Q: What does r²SCAN give for Mn3RhPt12 in P4/mmm?
A: The magnetization is 0.093 T and the spin polarization of the density of states at the Fermi level is -14 %.

Task: estimate the r²SCAN result for Sr2Rh4BiAs3 in No. 115.
Answer: magnetization 0.035 T and spin polarization of the density of states at the Fermi level 17 %

Q: What does r²SCAN+rVV10 give for Ce2Te5 in No. 63?
A: The magnetization is 0.098 T and the spin polarization of the density of states at the Fermi level is 48 %.

Q: What does r²SCAN give for Cs2Ca2NpO6 in No. 12?
A: The magnetization is 0.054 T.

Task: estimate the r²SCAN+rVV10 result for Y5Sb3 in Pnma.
Answer: magnetization 0.037 T and spin polarization of the density of states at the Fermi level 3 %

Q: What does r²SCAN+U give for KPb2CeBr8 in No. 10?
A: The magnetization is 0.025 T.

Q: What does r²SCAN+U give for BiMnO4 in No. 141?
A: The magnetization is 0.28 T.

Q: What does r²SCAN give for Ag2CuPuO6 in No. 12?
A: The magnetization is 0.090 T and the spin polarization of the density of states at the Fermi level is 79 %.

Q: What does r²SCAN give for Rb3KMg2F9 in P-3m1?
A: The magnetization is 0.049 T and the spin polarization of the density of states at the Fermi level is -100 %.

Task: estimate the r²SCAN result for CrCo5 in C2/m.
Answer: magnetization 0.93 T and spin polarization of the density of states at the Fermi level -65 %

Task: estimate the r²SCAN result for Fe2Ni6Ga in No. 12.
Answer: magnetization 1.11 T and spin polarization of the density of states at the Fermi level -54 %

Task: estimate the r²SCAN result for Ti4CoNi in F-43m.
Answer: magnetization 0.091 T and spin polarization of the density of states at the Fermi level 19 %

Q: What does r²SCAN give for NaCuCrSe3 in No. 11?
A: The magnetization is 0.24 T and the spin polarization of the density of states at the Fermi level is 27 %.

Task: estimate the r²SCAN+U result for UBrF2 in No. 63.
Answer: magnetization 0.44 T

Q: What does r²SCAN give for ScZr4TiSi4 in No. 83?
A: The magnetization is 0.077 T and the spin polarization of the density of states at the Fermi level is 16 %.

Task: estimate the r²SCAN result for Y2Fe15Co2 in No. 166.
Answer: magnetization 1.88 T and spin polarization of the density of states at the Fermi level -45 %

Q: What does r²SCAN give for NbMn3Pd12 in P4/mmm?
A: The magnetization is 0.69 T and the spin polarization of the density of states at the Fermi level is -38 %.

Task: estimate the r²SCAN+U result for Sr10Fe10O27 in Pmm2.
Answer: magnetization 0.13 T and spin polarization of the density of states at the Fermi level 38 %

Q: What does r²SCAN give for Sc2NbNi9 in P4/mmm?
A: The magnetization is 0.019 T and the spin polarization of the density of states at the Fermi level is -47 %.

Q: What does r²SCAN+U give for BaMnCr2O8 in P-3m1?
A: The magnetization is 0.31 T.

Q: What does r²SCAN+U give for Rb2Ni(SO4)2·6H2O in No. 14?
A: The magnetization is 0.069 T.

Task: estimate the r²SCAN result for ThAu in No. 63.
Answer: magnetization 0.10 T and spin polarization of the density of states at the Fermi level -12 %

Task: estimate the r²SCAN result for Sr6AlIr2O12 in No. 12.
Answer: magnetization 0.12 T and spin polarization of the density of states at the Fermi level -100 %

Q: What does r²SCAN give for YbPt2B in No. 180?
A: The magnetization is 0.028 T and the spin polarization of the density of states at the Fermi level is -26 %.